Simulation summary

We ran HSE06 hybrid DFT on Ag3PO4 (space group C2/c) and found that its calculated direct gap E_g^dir is 2.40 eV and its calculated energy gap including spin-orbit interaction is 1.77 eV.
We ran HSE06 hybrid DFT on PmCl2F (space group R3m, rhombohedral) (remark: 4f levels left out) and found that its calculated direct gap E_g^dir is 5.87 eV.
We ran HSE06 hybrid DFT on K2OHBr (space group P21/m, monoclinic) and found that its calculated direct gap E_g^dir is 5.17 eV and its calculated energy gap including spin-orbit interaction is 5.16 eV.
We ran HSE06 hybrid DFT on WTeO6 (space group P21/c, monoclinic) and found that its calculated direct gap E_g^dir is 3.34 eV, its calculated energy gap including spin-orbit interaction is 3.33 eV and its calculated minimum direct band gap with spin-orbit coupling is 3.34 eV.